DFT results

LaPdAg4 (F-43m)
functional: DFT (r2SCAN)
La 5d PDOS per atom integrated over occupied states: 2.4
centroid of the occupied La 5d PDOS (EF = 0): -2.46 eV
La 4f PDOS per atom integrated over occupied states: 0.2
centroid of the occupied La 4f PDOS (EF = 0): -2.57 eV
Pd 4d PDOS per atom integrated over occupied states: 9.5
centroid of the occupied Pd 4d PDOS (EF = 0): -2.09 eV

Zr₃PdPt₂Zn₃ (P6̄2m, hexagonal)
functional: DFT (r2SCAN)
Zr 4d PDOS per atom integrated over occupied states: 3.2
centroid of the occupied Zr 4d PDOS (EF = 0): -2.53 eV
Pd 4d PDOS per atom integrated over occupied states: 9.4
centroid of the occupied Pd 4d PDOS (EF = 0): -3.50 eV
Pt 5d PDOS per atom integrated over occupied states: 8.9
centroid of the occupied Pt 5d PDOS (EF = 0): -4.15 eV

TiPdAuAl (F4̄3m, cubic)
functional: DFT (r2SCAN)
Al 3p PDOS per atom integrated over occupied states: 2.6
centroid of the occupied Al 3p PDOS (EF = 0): -3.68 eV

Mg₂Ni₃Ge (R3̄m, rhombohedral)
functional: DFT (r2SCAN)
Ni 3d PDOS per atom integrated over occupied states: 9.0
centroid of the occupied Ni 3d PDOS (EF = 0): -1.87 eV
Ge 4s PDOS per atom integrated over occupied states: 1.5
centroid of the occupied Ge 4s PDOS (EF = 0): -9.73 eV
Ge 4p PDOS per atom integrated over occupied states: 3.5
centroid of the occupied Ge 4p PDOS (EF = 0): -4.33 eV

C5H9NOS (P21/c)
functional: r2SCAN+rVV10
C 2p PDOS per atom integrated over occupied states: 2.7
occupied C 2p band centre relative to the VBM: -4.82 eV
H 1s PDOS per atom integrated over occupied states: 0.6
occupied H 1s band centre relative to the VBM: -4.83 eV
O 2p PDOS per atom integrated over occupied states: 4.2
occupied O 2p band centre relative to the VBM: -4.77 eV

Ga₂Sn (Fd3̄m, cubic)
functional: DFT (r2SCAN)
Sn 5p PDOS per atom integrated over occupied states: 2.0
centroid of the occupied Sn 5p PDOS (EF = 0): -3.35 eV

KHIBr (Pm, monoclinic)
functional: r2SCAN+rVV10
K 3p PDOS per atom integrated over occupied states: 6.0
occupied K 3p band centre relative to the VBM: -12.56 eV
H 1s PDOS per atom integrated over occupied states: 0.6
occupied H 1s band centre relative to the VBM: -5.11 eV
I 5p PDOS per atom integrated over occupied states: 5.6
occupied I 5p band centre relative to the VBM: -0.60 eV

Nb₃Zn₃N (Fd3̄m, cubic)
functional: DFT (r2SCAN)
Nb 4d PDOS per atom integrated over occupied states: 4.3
centroid of the occupied Nb 4d PDOS (EF = 0): -2.46 eV
Zn 3d PDOS per atom integrated over occupied states: 9.9
centroid of the occupied Zn 3d PDOS (EF = 0): -7.49 eV
N 2p PDOS per atom integrated over occupied states: 4.0
centroid of the occupied N 2p PDOS (EF = 0): -5.94 eV

Sr2AuAl (P21/m)
functional: DFT (r2SCAN)
Au 5d PDOS per atom integrated over occupied states: 9.8
centroid of the occupied Au 5d PDOS (EF = 0): -4.92 eV
Al 3p PDOS per atom integrated over occupied states: 3.1
centroid of the occupied Al 3p PDOS (EF = 0): -1.59 eV

Ca₂Ir₂InGe₃ (Cm, monoclinic)
functional: DFT (r2SCAN)
Ir 5d PDOS per atom integrated over occupied states: 8.2
centroid of the occupied Ir 5d PDOS (EF = 0): -2.87 eV
In 5s PDOS per atom integrated over occupied states: 1.3
centroid of the occupied In 5s PDOS (EF = 0): -5.75 eV
In 5p PDOS per atom integrated over occupied states: 2.3
centroid of the occupied In 5p PDOS (EF = 0): -3.11 eV

Rb₂BiCu₃F₁₂ (C2/m, monoclinic)
functional: r2SCAN+U
Cu 3d PDOS per atom integrated over occupied states: 8.9
occupied Cu 3d band centre relative to the VBM: -3.28 eV
F 2p PDOS per atom integrated over occupied states: 5.7
occupied F 2p band centre relative to the VBM: -2.43 eV

La₃Ir₂ (R3̄, rhombohedral)
functional: DFT (r2SCAN)
La 5d PDOS per atom integrated over occupied states: 2.1
centroid of the occupied La 5d PDOS (EF = 0): -2.39 eV
La 4f PDOS per atom integrated over occupied states: 0.2
centroid of the occupied La 4f PDOS (EF = 0): -2.02 eV
Ir 5d PDOS per atom integrated over occupied states: 8.1
centroid of the occupied Ir 5d PDOS (EF = 0): -2.45 eV